DFT results

DFT-r2SCAN run on Li3Y5W2B20 (Cmmm) finished: shear modulus G = 146 GPa, modulus of elasticity = 341 GPa
r2SCAN+rVV10 run on CdPoO₃ (#9) finished: shear modulus G = 19.9 GPa, modulus of elasticity = 54.5 GPa
DFT-r2SCAN run on Sc₂Te₄O₁₁ (#15) finished: shear modulus G = 40 GPa, modulus of elasticity = 100 GPa
DFT-r2SCAN run on ZnCoGe (#70) finished: shear modulus G = 56 GPa, modulus of elasticity = 146 GPa
DFT-r2SCAN run on KAu2Al2 (I4/mmm), no spin finished: shear modulus G = 18 GPa, modulus of elasticity = 49 GPa
r2SCAN+rVV10 run on CuTlS (#129) finished: shear modulus G = 12 GPa, modulus of elasticity = 33 GPa
r2SCAN+rVV10 run on NaAcTe2 (Fm-3m) finished: shear modulus G = 12.5 GPa, modulus of elasticity = 34.2 GPa
DFT-r2SCAN run on MoMgN₂ (#194) finished: shear modulus G = 202.2 GPa, modulus of elasticity = 483 GPa